DFT results

1. PmErIn₂Te₄ (P2/m, No. 10): r2SCAN+rVV10 density of states at the Fermi energy including spin-orbit interaction 0.03 per eV per atom
2. Rb₄Pa₃Si₄O₁₇ (C2/m, No. 12): DFT-r2SCAN density of states at the Fermi energy including spin-orbit interaction 0.37 per eV per atom
3. ZrSb (P213): DFT-r2SCAN density of states at the Fermi energy including spin-orbit interaction 0.43 per eV per atom
4. Ti₅PtZn₄ (P4/mmm, No. 123): DFT-r2SCAN density of states at the Fermi energy including spin-orbit interaction 0.50 per eV per atom, cohesive energy with SOC 3.79 eV per atom